| compound | space group | case | method | remark | result |
|---|---|---|---|---|---|
| Ba3CdSi2O8 | P-3m1 | - | r2SCAN | - | atomic volume 15.0 A^3/atom |
| Ba2BiTaO6 | R-3 | lanthanum at the barium position, 1 in 8 | HSE06 | doubtful: it includes the strain energy of another functional's geometry | substitution energy -0.03 eV |
| V5Cr4Co | P4/mmm | - | r2SCAN | - | mean interband ε″ (800–2500 nm) 26 |
| zinc-blende cadmium(II) telluride | - | +4.5% uniaxial strain along [110] | r2SCAN | - | lowest zone-center optical phonon frequency (negative if imaginary) 130.1 cm-1 |
| Sc3P2Te | P-3m1 | - | r2SCAN | - | nearest-neighbour Sc–P distance 2.60 Å; nearest-neighbour Sc–Te distance 2.98 Å |
| Tl3Ba2PaS6 | C2/m | - | r2SCAN+rVV10 | - | energy above hull (E_hull) 0.0 meV atom⁻¹; E_coh 4.63 eV/atom; mass density 6.05 g/cc; ΔHf (incl. SOC) -1.530 eV/atom |
| TiCd2 | P6/mmm | - | LDA | - | C13 58.04 GPa; C33 178.4 GPa; C44 42.95 GPa; largest atomic spin magnetic moment 0.000 Bohr magnetons; Voigt-Reuss-Hill Poisson ratio ν_VRH 0.296; longitudinal sound speed in the polycrystalline material 4.596 km s⁻¹ |
| LiCu2AsS4 | I-42m | - | HSE06 | - | ΔHf -0.52 eV/atom |
| Zn5S4Te | I-4m2 | - | PBEsol | - | CBM effective mass 0.15 m₀ |
| La4Ru4AlGa | C2 | -2.4% biaxial strain in the (100) plane | PBEsol | - | density of states within about 0.2 eV of the Fermi energy 0.630 states/eV per atom; strain-induced change in total energy 7.028 meV atom⁻¹; mean in-plane stress σ∥ (positive = tensile) -2.069 GPa |
| Ti2ICl3 | Pmn2_1 | - | HSE06 | - | calculated bandgap 2.61 eV |
| AgGaS2(110) (I-42d)/CaF2(110) (Fm-3m) junction | - | - | r2SCAN+rVV10 | - | W_sep 0.549 J/m^2; shortest nearest-neighbour distance across the interface 1.87 Å; interface dipole potential 2.44 eV |
| Td-WTe2 contact to 1L-ZrSe3 | - | - | r2SCAN+rVV10 | - | unrelaxed work of separation W_sep 0.272 J/m^2; height of the monolayer above the substrate surface 3.439 Å; work function Φ of the contact 4.709 eV; vacuum level shift on adding the 2D layer 0.200 eV |
| PtIn6Ge2O9 | Fm-3m | electrons | HSE06 + spin-orbit coupling | - | 600 K Seebeck coefficient when doped to 1e+18 carriers per cubic centimeter -554 uV/K; 600 K Seebeck coefficient when doped to 1e+19 carriers per cubic centimeter -358 uV/K; 600 K Seebeck coefficient when doped to 1e+20 carriers per cubic centimeter -173 uV/K; 600 K Seebeck coefficient when doped to 1e+21 carriers per cubic centimeter -51 uV/K |
| Sr3TiTa2O9 | C2/m | - | r2SCAN+U | - | modulus of the Ti atomic spin moment with SO coupling 0.70 Bohr magnetons |
| Sc6In2O | Fm-3m | - | r2SCAN | - | ΔHf -1.04 eV/atom |
| Zn8SeTe7 | Cm | neutral Te vacancy (site 4 of 5), 32-atom cell, from the pure elements | r2SCAN+SOC | doubtful: it includes the strain energy of another functional's geometry | formation energy 3.27 eV |
| Pd4Au3 | Immm | - | PBEsol | - | calculated bandgap 0.00 eV |
| BaAu2Se2 | I4_1/amd | n-type carriers | r2SCAN + spin-orbit coupling | - | maximum power factor divided by relaxation time at room temperature 6.3 ×10¹⁰ W/(m K² s); maximum power factor divided by relaxation time at 600 K 17 ×10¹⁰ W/(m K² s); maximum power factor divided by relaxation time at 900 K 32 ×10¹⁰ W/(m K² s) |
| CaIn2PbBr6 | R3 | +3% uniaxial strain along [0001] | PBEsol | - | lowest zone-center optical phonon frequency (negative if imaginary) 33.27 cm-1; average ε∞ 4.438; static refractive index n(0) averaged over directions 2.107; birefringence Δn (ne − no) -0.026 |
| InGaCdO4 | R3m | - | PBEsol | - | lowest zone-center optical phonon frequency (negative if imaginary) 65.03 cm-1 |
| R-3m SnSb2Te4(0001) on R-3m KTbS2(10-11) | - | - | r2SCAN+rVV10 with HSE06 band edges | 4f levels left out | valence-band edge of the film above that of the substrate 0.949 eV; conduction-band edge of the film above that of the substrate -1.97 eV |
| LiBa2OsO6 | Fm-3m | - | r2SCAN | - | modulus of the Os atomic spin moment with SO coupling 0.40 Bohr magnetons; net spin magnetic moment including spin–orbit interaction 0.91 μB per formula unit |
| Sr14Sn3As12 | R3 | - | r2SCAN | - | bulk elastic modulus 40 GPa |